First-principles data

La₃Si₂ (space group P4/mbm, no. 127)
functional: RPBE
magnetization M: 0.00 μB/atom